Calculated properties

| Compound | Space group | Theory | Remark | Result |
|---|---|---|---|---|
| Pd2Si | P-62m | r2SCAN + spin-orbit coupling | The undoped crystal's own electrons and holes change the coefficient by 10 μV/K or more up to 10²¹ per cm³ at 300 K, up to 10²¹ at 600 K and up to 10²¹ at 900 K, and the second set's often at heavier doping and lower temperature too. Those values hang on the overlap, and on giving electrons and holes the same relaxation time. HSE06 gives these bands no gap | intrinsic conductivity per unit relaxation time (σ/τ) at T = 300 K 400 ×10¹⁸ per Ω m s; intrinsic conductivity per unit relaxation time (σ/τ) at T = 600 K 400 ×10¹⁸ per Ω m s; intrinsic conductivity per unit relaxation time (σ/τ) at T = 900 K 400 ×10¹⁸ per Ω m s |
| Sr4Sn4O11 | P1 | r2SCAN + spin-orbit coupling | - | undoped electrical conductivity over relaxation time along the best-conducting direction at 900 K 0.0016 ×10¹⁸ per Ω m s; intrinsic conductivity per relaxation time σ/τ at 900 K along the second most conductive axis 0.0013 ×10¹⁸ per Ω m s; undoped electrical conductivity over relaxation time along the third principal axis at 900 K 0.00012 ×10¹⁸ per Ω m s |
| rhombohedral HfMgN2 | #166 | r2SCAN + spin-orbit coupling | - | intrinsic a-axis conductivity per unit relaxation time (σa/τ) at T = 900 K 0.00094 ×10¹⁸ per Ω m s; c-axis electrical conductivity per relaxation time σ/τ of the undoped material at 900 K 0.00086 ×10¹⁸ per Ω m s |
| tetragonal BeCd4Te5 | #82 | HSE06 + spin-orbit coupling | - | intrinsic conductivity per unit relaxation time (σ/τ) at T = 900 K 0.00011 ×10¹⁸ per Ω m s |
| monoclinic ZrCu2SeS2 | #12 | HSE06 + spin-orbit coupling | - | undoped electrical conductivity over relaxation time along the best-conducting direction at 600 K 6.1e-05 ×10¹⁸ per Ω m s; undoped electrical conductivity over relaxation time along the best-conducting direction at 900 K 0.0060 ×10¹⁸ per Ω m s; intrinsic conductivity per relaxation time σ/τ at 600 K along the second most conductive axis 1.8e-05 ×10¹⁸ per Ω m s; intrinsic conductivity per relaxation time σ/τ at 900 K along the second most conductive axis 0.0021 ×10¹⁸ per Ω m s; undoped electrical conductivity over relaxation time along the third principal axis at 600 K 1.4e-05 ×10¹⁸ per Ω m s; undoped electrical conductivity over relaxation time along the third principal axis at 900 K 0.0013 ×10¹⁸ per Ω m s |
| Cu2TiS3 | C2/m | r2SCAN + spin-orbit coupling | The undoped crystal's own electrons and holes change the coefficient by 10 μV/K or more up to 10¹⁹ per cm³ at 600 K and up to 10²⁰ at 900 K, and the second set's often at heavier doping and lower temperature too. Those values hang on the gap, and on giving electrons and holes the same relaxation time. r2SCAN usually makes a gap too narrow | undoped electrical conductivity over relaxation time along the best-conducting direction at 300 K 0.0021 ×10¹⁸ per Ω m s; undoped electrical conductivity over relaxation time along the best-conducting direction at 600 K 0.34 ×10¹⁸ per Ω m s; undoped electrical conductivity over relaxation time along the best-conducting direction at 900 K 2.2 ×10¹⁸ per Ω m s; intrinsic conductivity per relaxation time σ/τ at 300 K along the second most conductive axis 0.0019 ×10¹⁸ per Ω m s; intrinsic conductivity per relaxation time σ/τ at 600 K along the second most conductive axis 0.23 ×10¹⁸ per Ω m s; intrinsic conductivity per relaxation time σ/τ at 900 K along the second most conductive axis 1.2 ×10¹⁸ per Ω m s |
| arsenopyrite-type FeSbS | - | r2SCAN + spin-orbit coupling | The undoped crystal's own electrons and holes change the coefficient by 10 μV/K or more up to 10¹⁸ per cm³ at 600 K and up to 10²⁰ at 900 K, and the second set's often at heavier doping and lower temperature too. Those values, of which some even have their sign reversed, hang on the gap, and on giving electrons and holes the same relaxation time. r2SCAN usually makes a gap too narrow | intrinsic conductivity per unit relaxation time (σ/τ) at T = 600 K 0.0063 ×10¹⁸ per Ω m s; intrinsic conductivity per unit relaxation time (σ/τ) at T = 900 K 0.15 ×10¹⁸ per Ω m s |
| tetragonal ZnCaAsF | #129 | HSE06 + spin-orbit coupling | - | intrinsic a-axis conductivity per unit relaxation time (σa/τ) at T = 900 K 0.00018 ×10¹⁸ per Ω m s; c-axis electrical conductivity per relaxation time σ/τ of the undoped material at 900 K 9.6e-06 ×10¹⁸ per Ω m s |
| Fe2P-type Pt2Ge | #189 | r2SCAN + spin-orbit coupling | The undoped crystal's own electrons and holes change the coefficient by 10 μV/K or more up to 10²¹ per cm³ at 300 K, up to 10²¹ at 600 K and up to 10²¹ at 900 K, and the second set's often at heavier doping and lower temperature too. Those values hang on the overlap, and on giving electrons and holes the same relaxation time. HSE06 gives these bands no gap | intrinsic conductivity per unit relaxation time (σ/τ) at T = 300 K 320 ×10¹⁸ per Ω m s; intrinsic conductivity per unit relaxation time (σ/τ) at T = 600 K 320 ×10¹⁸ per Ω m s; intrinsic conductivity per unit relaxation time (σ/τ) at T = 900 K 320 ×10¹⁸ per Ω m s |
| chalcopyrite Ga2AsP | I-42d | r2SCAN + spin-orbit coupling | - | intrinsic conductivity per unit relaxation time (σ/τ) at T = 900 K 0.00068 ×10¹⁸ per Ω m s |
| TiRuIrIn | F-43m | r2SCAN + spin-orbit coupling | The undoped crystal's own electrons and holes change the coefficient by 10 μV/K or more up to 10²⁰ per cm³ at 300 K, up to 10²⁰ at 600 K and up to 10²⁰ at 900 K, and the second set's often at heavier doping and lower temperature too. Those values, of which some even have their sign reversed, hang on the overlap, and on giving electrons and holes the same relaxation time. HSE06 gives these bands a gap of 0.26 eV | intrinsic conductivity per unit relaxation time (σ/τ) at T = 300 K 16 ×10¹⁸ per Ω m s; intrinsic conductivity per unit relaxation time (σ/τ) at T = 600 K 24 ×10¹⁸ per Ω m s; intrinsic conductivity per unit relaxation time (σ/τ) at T = 900 K 33 ×10¹⁸ per Ω m s |
| orthorhombic NiTaP2 | #62 | r2SCAN + spin-orbit coupling | The undoped crystal's own electrons and holes change the coefficient by 10 μV/K or more up to 10²¹ per cm³ at 300 K, up to 10²¹ at 600 K and up to 10²¹ at 900 K, and the second set's often at heavier doping and lower temperature too. Those values hang on the overlap, and on giving electrons and holes the same relaxation time. r2SCAN can close a real gap | c-axis electrical conductivity per relaxation time σ/τ of the undoped material at 300 K 110 ×10¹⁸ per Ω m s; c-axis electrical conductivity per relaxation time σ/τ of the undoped material at 600 K 100 ×10¹⁸ per Ω m s; c-axis electrical conductivity per relaxation time σ/τ of the undoped material at 900 K 100 ×10¹⁸ per Ω m s |
| cubic Sn2Ca6NF | #225 | HSE06 + spin-orbit coupling | - | intrinsic conductivity per unit relaxation time (σ/τ) at T = 300 K 8.6e-05 ×10¹⁸ per Ω m s; intrinsic conductivity per unit relaxation time (σ/τ) at T = 600 K 0.032 ×10¹⁸ per Ω m s; intrinsic conductivity per unit relaxation time (σ/τ) at T = 900 K 0.30 ×10¹⁸ per Ω m s |
| orthorhombic CuMgP | #62 | r2SCAN + spin-orbit coupling | The undoped crystal's own electrons and holes change the coefficient by 10 μV/K or more up to 10¹⁸ per cm³ at 300 K, up to 10¹⁹ at 600 K and up to 10²⁰ at 900 K, and the second set's often at heavier doping and lower temperature too. Those values, of which some even have their sign reversed, hang on the gap, and on giving electrons and holes the same relaxation time. r2SCAN usually makes a gap too narrow. HSE06 gives these bands a gap of 0.50 eV | intrinsic conductivity per unit relaxation time (σ/τ) at T = 300 K 0.046 ×10¹⁸ per Ω m s; intrinsic conductivity per unit relaxation time (σ/τ) at T = 600 K 0.85 ×10¹⁸ per Ω m s; intrinsic conductivity per unit relaxation time (σ/τ) at T = 900 K 2.8 ×10¹⁸ per Ω m s |
| tetragonal tin monoxide | - | r2SCAN + spin-orbit coupling | The undoped crystal's own electrons and holes change the coefficient by 10 μV/K or more up to 10²⁰ per cm³ at 300 K, up to 10²⁰ at 600 K and up to 10²⁰ at 900 K, and the second set's often at heavier doping and lower temperature too. Those values, of which some even have their sign reversed, hang on the gap, and on giving electrons and holes the same relaxation time. r2SCAN usually makes a gap too narrow. HSE06 gives these bands a gap of 0.27 eV | intrinsic conductivity per unit relaxation time (σ/τ) at T = 300 K 1.1 ×10¹⁸ per Ω m s; intrinsic conductivity per unit relaxation time (σ/τ) at T = 600 K 4.0 ×10¹⁸ per Ω m s; intrinsic conductivity per unit relaxation time (σ/τ) at T = 900 K 7.7 ×10¹⁸ per Ω m s |
| B1 lanthanum antimonide | - | HSE06 + spin-orbit coupling | - | intrinsic conductivity per unit relaxation time (σ/τ) at T = 300 K 47 ×10¹⁸ per Ω m s; intrinsic conductivity per unit relaxation time (σ/τ) at T = 600 K 49 ×10¹⁸ per Ω m s; intrinsic conductivity per unit relaxation time (σ/τ) at T = 900 K 51 ×10¹⁸ per Ω m s |
| YbHgSn | P63mc | r2SCAN + spin-orbit coupling | The undoped crystal's own electrons and holes change the coefficient by 10 μV/K or more up to 10²¹ per cm³ at 300 K, up to 10²¹ at 600 K and up to 10²¹ at 900 K, and the second set's often at heavier doping and lower temperature too. Those values, of which some even have their sign reversed, hang on the overlap, and on giving electrons and holes the same relaxation time. r2SCAN can close a real gap | intrinsic conductivity per unit relaxation time (σ/τ) at T = 300 K 76 ×10¹⁸ per Ω m s; intrinsic conductivity per unit relaxation time (σ/τ) at T = 600 K 110 ×10¹⁸ per Ω m s; intrinsic conductivity per unit relaxation time (σ/τ) at T = 900 K 160 ×10¹⁸ per Ω m s |
| SrCuScSe2S | Cmcm | r2SCAN + spin-orbit coupling | The undoped crystal's own electrons and holes change the coefficient by 10 μV/K or more up to 10¹⁸ per cm³ at 900 K, and the second set's often at heavier doping and lower temperature too. Those values hang on the gap, and on giving electrons and holes the same relaxation time. r2SCAN usually makes a gap too narrow. HSE06 gives these bands a gap of 1.57 eV | intrinsic a-axis conductivity per unit relaxation time (σa/τ) at T = 600 K 0.00068 ×10¹⁸ per Ω m s; intrinsic a-axis conductivity per unit relaxation time (σa/τ) at T = 900 K 0.028 ×10¹⁸ per Ω m s; intrinsic electrical conductivity in the b direction divided by the relaxation time at 600 K 0.00025 ×10¹⁸ per Ω m s; intrinsic electrical conductivity in the b direction divided by the relaxation time at 900 K 0.010 ×10¹⁸ per Ω m s; c-axis electrical conductivity per relaxation time σ/τ of the undoped material at 600 K 0.00022 ×10¹⁸ per Ω m s; c-axis electrical conductivity per relaxation time σ/τ of the undoped material at 900 K 0.0093 ×10¹⁸ per Ω m s |
| triclinic ordered Ge0.1875Si0.8125 | #1 | r2SCAN + spin-orbit coupling | The undoped crystal's own electrons and holes change the coefficient by 10 μV/K or more up to 10¹⁹ per cm³ at 900 K, and the second set's often at heavier doping and lower temperature too. Those values hang on the gap, and on giving electrons and holes the same relaxation time. r2SCAN usually makes a gap too narrow. HSE06 gives these bands a gap of 1.07 eV | intrinsic conductivity per unit relaxation time (σ/τ) at T = 600 K 0.0096 ×10¹⁸ per Ω m s; intrinsic conductivity per unit relaxation time (σ/τ) at T = 900 K 0.19 ×10¹⁸ per Ω m s |
| tetragonal SnMgAg2Te4 | #121 | HSE06 + spin-orbit coupling | - | intrinsic conductivity per unit relaxation time (σ/τ) at T = 600 K 0.0048 ×10¹⁸ per Ω m s; intrinsic conductivity per unit relaxation time (σ/τ) at T = 900 K 0.076 ×10¹⁸ per Ω m s |
| monoclinic Sn2AuAs3 | #9 | HSE06 + spin-orbit coupling | - | undoped electrical conductivity over relaxation time along the third principal axis at 300 K 5.3 ×10¹⁸ per Ω m s; undoped electrical conductivity over relaxation time along the third principal axis at 600 K 8.2 ×10¹⁸ per Ω m s; undoped electrical conductivity over relaxation time along the third principal axis at 900 K 13 ×10¹⁸ per Ω m s |
| SrBiO3 | C2/c | HSE06 + spin-orbit coupling | - | undoped electrical conductivity over relaxation time along the best-conducting direction at 900 K 0.0063 ×10¹⁸ per Ω m s; intrinsic conductivity per relaxation time σ/τ at 900 K along the second most conductive axis 0.0048 ×10¹⁸ per Ω m s; undoped electrical conductivity over relaxation time along the third principal axis at 900 K 0.0045 ×10¹⁸ per Ω m s |
| orthorhombic indium monosulfide (InS) | #58 | r2SCAN + spin-orbit coupling | - | intrinsic a-axis conductivity per unit relaxation time (σa/τ) at T = 900 K 0.00010 ×10¹⁸ per Ω m s; intrinsic electrical conductivity in the b direction divided by the relaxation time at 900 K 0.00013 ×10¹⁸ per Ω m s; c-axis electrical conductivity per relaxation time σ/τ of the undoped material at 900 K 9.9e-05 ×10¹⁸ per Ω m s |
| Ba2Ca2BiAsO | I4mm | r2SCAN + spin-orbit coupling | The undoped crystal's own electrons and holes change the coefficient by 10 μV/K or more up to 10¹⁹ per cm³ at 600 K and up to 10¹⁹ at 900 K, and the second set's often at heavier doping and lower temperature too. Those values hang on the gap, and on giving electrons and holes the same relaxation time. r2SCAN usually makes a gap too narrow. HSE06 gives these bands a gap of 0.39 eV | intrinsic conductivity per unit relaxation time (σ/τ) at T = 300 K 0.012 ×10¹⁸ per Ω m s; intrinsic conductivity per unit relaxation time (σ/τ) at T = 600 K 0.31 ×10¹⁸ per Ω m s; intrinsic conductivity per unit relaxation time (σ/τ) at T = 900 K 1.1 ×10¹⁸ per Ω m s |
| tetragonal ordered CuIn0.5Ga0.5Se2 | #121 | r2SCAN + spin-orbit coupling | The undoped crystal's own electrons and holes change the coefficient by 10 μV/K or more up to 10¹⁹ per cm³ at 300 K, up to 10¹⁹ at 600 K and up to 10²⁰ at 900 K, and the second set's often at heavier doping and lower temperature too. Those values, of which some even have their sign reversed, hang on the gap, and on giving electrons and holes the same relaxation time. r2SCAN usually makes a gap too narrow. HSE06 gives these bands a gap of 0.78 eV | intrinsic conductivity per unit relaxation time (σ/τ) at T = 300 K 0.18 ×10¹⁸ per Ω m s; intrinsic conductivity per unit relaxation time (σ/τ) at T = 600 K 0.94 ×10¹⁸ per Ω m s; intrinsic conductivity per unit relaxation time (σ/τ) at T = 900 K 2.2 ×10¹⁸ per Ω m s |
| hexagonal WNa6P4 | #186 | r2SCAN + spin-orbit coupling | The undoped crystal's own electrons and holes change the coefficient by 10 μV/K or more up to 10¹⁸ per cm³ at 900 K, and the second set's often at heavier doping and lower temperature too. Those values hang on the gap, and on giving electrons and holes the same relaxation time. r2SCAN usually makes a gap too narrow. HSE06 gives these bands a gap of 1.80 eV | intrinsic conductivity per unit relaxation time (σ/τ) at T = 900 K 0.0019 ×10¹⁸ per Ω m s |
| monoclinic Bi2Ca2O2S3 | #12 | r2SCAN + spin-orbit coupling | - | intrinsic conductivity per unit relaxation time (σ/τ) at T = 900 K 0.00092 ×10¹⁸ per Ω m s |
| orthorhombic Pt2Ge3 | #62 | r2SCAN + spin-orbit coupling | The undoped crystal's own electrons and holes change the coefficient by 10 μV/K or more up to 10²¹ per cm³ at 300 K, up to 10²¹ at 600 K and up to 10²¹ at 900 K, and the second set's often at heavier doping and lower temperature too. Those values, of which some even have their sign reversed, hang on the overlap, and on giving electrons and holes the same relaxation time | c-axis electrical conductivity per relaxation time σ/τ of the undoped material at 300 K 290 ×10¹⁸ per Ω m s; c-axis electrical conductivity per relaxation time σ/τ of the undoped material at 600 K 290 ×10¹⁸ per Ω m s; c-axis electrical conductivity per relaxation time σ/τ of the undoped material at 900 K 290 ×10¹⁸ per Ω m s |
| P | P-3m1 | r2SCAN + spin-orbit coupling | The undoped crystal's own electrons and holes change the coefficient by 10 μV/K or more up to 10¹⁹ per cm³ at 600 K and up to 10²⁰ at 900 K, and the second set's often at heavier doping and lower temperature too. Those values, of which some even have their sign reversed, hang on the gap, and on giving electrons and holes the same relaxation time. r2SCAN usually makes a gap too narrow. HSE06 gives these bands a gap of 0.81 eV | intrinsic a-axis conductivity per unit relaxation time (σa/τ) at T = 300 K 0.0071 ×10¹⁸ per Ω m s; intrinsic a-axis conductivity per unit relaxation time (σa/τ) at T = 600 K 0.55 ×10¹⁸ per Ω m s; intrinsic a-axis conductivity per unit relaxation time (σa/τ) at T = 900 K 2.9 ×10¹⁸ per Ω m s; c-axis electrical conductivity per relaxation time σ/τ of the undoped material at 300 K 0.0093 ×10¹⁸ per Ω m s; c-axis electrical conductivity per relaxation time σ/τ of the undoped material at 600 K 0.70 ×10¹⁸ per Ω m s; c-axis electrical conductivity per relaxation time σ/τ of the undoped material at 900 K 3.7 ×10¹⁸ per Ω m s |
| tetragonal PrSF | #129 | r2SCAN + spin-orbit coupling | - | intrinsic conductivity per unit relaxation time (σ/τ) at T = 900 K 0.00030 ×10¹⁸ per Ω m s |
| tetragonal In5AgTe8 | #111 | r2SCAN + spin-orbit coupling | The undoped crystal's own electrons and holes change the coefficient by 10 μV/K or more up to 10¹⁸ per cm³ at 600 K and up to 10¹⁹ at 900 K, and the second set's often at heavier doping and lower temperature too. Those values, of which some even have their sign reversed, hang on the gap, and on giving electrons and holes the same relaxation time. r2SCAN usually makes a gap too narrow. HSE06 gives these bands a gap of 0.90 eV | intrinsic a-axis conductivity per unit relaxation time (σa/τ) at T = 300 K 1e-05 ×10¹⁸ per Ω m s; intrinsic a-axis conductivity per unit relaxation time (σa/τ) at T = 600 K 0.012 ×10¹⁸ per Ω m s; intrinsic a-axis conductivity per unit relaxation time (σa/τ) at T = 900 K 0.18 ×10¹⁸ per Ω m s; c-axis electrical conductivity per relaxation time σ/τ of the undoped material at 300 K 6.7e-06 ×10¹⁸ per Ω m s; c-axis electrical conductivity per relaxation time σ/τ of the undoped material at 600 K 0.0081 ×10¹⁸ per Ω m s; c-axis electrical conductivity per relaxation time σ/τ of the undoped material at 900 K 0.12 ×10¹⁸ per Ω m s |
| orthorhombic InBi3O7 | #20 | HSE06 + spin-orbit coupling | - | c-axis electrical conductivity per relaxation time σ/τ of the undoped material at 300 K 0.0037 ×10¹⁸ per Ω m s; c-axis electrical conductivity per relaxation time σ/τ of the undoped material at 600 K 0.46 ×10¹⁸ per Ω m s; c-axis electrical conductivity per relaxation time σ/τ of the undoped material at 900 K 2.6 ×10¹⁸ per Ω m s |